| Compound | Space group | Functional | Result |
|---|---|---|---|
| Ni2RhPt | I4/mmm, #139 | DFT-r2SCAN | Ni-site μ_spin magnitude (incl. SOC) 0.96 μB; Rh-site μ_spin magnitude (incl. SOC) 0.85 μB; Pt-site μ_spin magnitude (incl. SOC) 0.40 μB; total spin magnetic moment with spin-orbit coupling 3.00 μB per formula unit |
| Tl3Bi2PuSe6 | C2/m, #12 | r2SCAN+rVV10 | Pu-site μ_spin magnitude (incl. SOC) 4.63 μB |
| MnIr3 | Pmm2, #25 | DFT-r2SCAN | Mn-site μ_spin magnitude (incl. SOC) 3.55 μB |
| Tl2ReBr4Cl2 | C2/m, #12 | r2SCAN+rVV10 | Re-site μ_spin magnitude (incl. SOC) 1.74 μB |